{"formula": "SrYCuS3", "sg": "Pnma, No. 62", "case": "calculated at 600 K", "xc": "r2SCAN", "median speed (heat carriers along the worst direction) [km/s]": 2.0, "median lifetime (heat carriers along the worst direction) [ps]": 6.9}
{"formula": "V2OF7", "sg": "Pc, No. 7", "xc": "r2SCAN+U+rVV10", "mean electron effective mass [electron masses]": 20.00}
{"formula": "hexagonal boron nitride", "case": "nitrogen-on-boron antisite defect (NB), under the most favorable growth conditions for the defect", "xc": "r2SCAN+rVV10 with HSE06 band edges", "remark": "further charges may be stable", "formation energy with Fermi level at valence band top (charge +2) [eV]": 3.94, "formation energy with Fermi level at valence band top (charge +1) [eV]": 4.17, "formation energy with Fermi level at valence band top (charge 0) [eV]": 6.06}
{"formula": "aluminium antimonate", "sg": "P2_1/c, No. 14", "xc": "PBEsol", "volume [Å³ per atom]": 10.4}
{"formula": "LaGa2H2(01-11) surface", "sg": "P-3m1, No. 164", "xc": "r2SCAN", "surface energy [J/m²]": 0.68}
{"formula": "CrIrGa", "sg": "P3m1, No. 156", "xc": "rMGGAC", "density of states within about 0.2 eV of the Fermi level [states/eV per atom]": 0.540, "spin polarisation near the Fermi level [%]": 66.23, "largest spin moment on one atom [μB]": 3.411}
{"formula": "wurtzite gallium mononitride", "sg": "P6_3mc, No. 186", "case": "(10-10) plane strained biaxially by +3%, remaining dimensions unchanged", "experimental value": "unstrained GaN (2H, P63mc): band gap = 3.4 eV", "xc": "HSE06", "computed smallest direct gap [eV]": 2.661, "energy relative to the unstrained cell [meV/atom]": 28.91, "mean in-plane stress, positive in tension [GPa]": 12.75}
{"formula": "Ca3SbBO3", "sg": "P6_3/mmc, No. 194", "case": "tellurium dopant on an antimony site (TeSb), under the most favorable growth conditions for the defect", "xc": "r2SCAN with HSE06 band edges", "formation energy with Fermi level in mid gap [eV]": 0.35}